| crystal | symmetry | system | functional | result |
|---|---|---|---|---|
| Gd3 La13 O24 | C2 | at 600 kelvin | r²SCAN | cubic forces at classical thermal displacements percent of harmonic 22; four phonon percent of heat carrying phonons scattering 5; tunnelling percent of conductivity 22 |
| IrAsO4 | P21/c | - | r2SCAN+rVV10 | density 9.21 g/cm³; cohesive energy 4.76 eV/atom |
| Bi1 La2 Sb4 | P4̄m2 | - | r2SCAN+rVV10 | states at the Fermi level per eV per atom of its element (La 5d) 0.45; states at the Fermi level per eV per atom of its element (La 4f) 0.069; states at the Fermi level per eV per atom of its element (Bi 6s) 0.016; states at the Fermi level per eV per atom of its element (Bi 6p) 0.58; states at the Fermi level per eV per atom of its element (Sb 5s) 0.020; states at the Fermi level per eV per atom of its element (Sb 5p) 0.22 |
| Sr2SnO4 | Cmce | - | r2SCAN shifted to the HSE06 gap | refractive index at long wavelengths 1.86; electronic permittivity 3.44; refractive index at 589 nm 1.89; birefringence at long wavelengths 0.032; birefringence at 589 nm 0.034; Abbe number 41 |
| ScZrPtZn | Pmmm | - | r²SCAN | field gradient Vzz (Sc) -2.92 ×10²¹ V/m²; field gradient's asymmetry (Sc) 0.14; quadrupole coupling size (Sc) 15.5 MHz; highest NQR line (Sc) 3.32 MHz; field gradient Vzz (Zr) 6.21 ×10²¹ V/m²; field gradient's asymmetry (Zr) 0.10 |
| (103)-oriented As2 Ba2 Mn1 O2 Zn2 surface | I4/mmm | top layer half a plane of MnO, then Ba | r²SCAN | outer atoms move out from slab middle (Mn) -0.34 Å; outer atoms move out from slab middle (O) -0.22 Å |
| Al4 As1 In2 P5 | P3m1 | - | r²SCAN | density 3.477 g/cm³; mean distance to the nearest neighbour 2.399 Å; lattice constant a 3.995 Å; lattice constant c 19.60 Å; mean distance from the In site to its 4 nearest neighbours 2.524 Å |
| alpha-iron disilicide | - | Pt_Si center, doped with 25% platinum | AM05 | density of states within about 0.4 eV of the Fermi level 0.799 states/eV per atom |